compound  space group  system  theory  result
Sr<sub>2</sub>AgIn<sub>6</sub>  No. 12  -  r2SCAN  interband imaginary permittivity ε″ at 3 eV 11; interband imaginary permittivity ε″ at 5 eV 3.1
Pnma Tl<sub>2</sub>BeF<sub>4</sub>(001)/Pnma Sb<sub>2</sub>S<sub>3</sub>(100) heterojunction  -  -  r²SCAN+rVV10 with HSE06 band edges  valence band lineup (Tl<sub>2</sub>BeF<sub>4</sub> measured from Sb<sub>2</sub>S<sub>3</sub>) -1.26 eV; conduction band lineup (Tl<sub>2</sub>BeF<sub>4</sub> measured from Sb<sub>2</sub>S<sub>3</sub>) 2.03 eV
sodium orthoantimonate (Na<sub>3</sub>SbO<sub>4</sub>)  No. 13  -  r2SCAN  rms displacement u<sub>rms</sub> of O along [100] at T = 298 K 0.080 Å; O rms displacement from equilibrium along b, ⟨u_b²⟩^(1/2), at 298 K 0.079 Å; rms displacement of O along c at 298 K 0.079 Å
Ta<sub>3</sub>Mn<sub>2</sub>Ru  No. 123  -  r2SCAN  cell volume per atom 14.6 Å³ per atom
4H-silicon carbide  No. 186  Mg-on-Si substitution paired with a F-on-C substitution  r2SCAN  association energy (F<sub>C</sub><sup>•••</sup> + Mg<sub>Si</sub>′′ → (F<sub>C</sub>-Mg<sub>Si</sub>)<sup>•</sup>, positive if bound) 4.25 eV; association energy (F<sub>C</sub><sup>•</sup> + Mg<sub>Si</sub>′′ → (F<sub>C</sub>-Mg<sub>Si</sub>)′, positive if bound) 2.68 eV
CaNiRh  No. 74  -  r2SCAN  average Bader charge of Ca 1.30 e; average Bader charge of Ni -0.38 e; average Bader charge of Rh -0.92 e
Ta<sub>5</sub>Mo<sub>4</sub>Mn  No. 123  -  r2SCAN  D(E<sub>F</sub>) with spin-orbit interaction 0.51 per eV per atom
Ba<sub>4</sub>Ti<sub>11</sub>O<sub>26</sub>  No. 1  -  r2SCAN  strongest infrared line wavenumber 516 cm⁻¹; maximum IR mode intensity 4438 km/mol; total infrared intensity 66627 km/mol; highest polar LO phonon frequency 920 cm⁻¹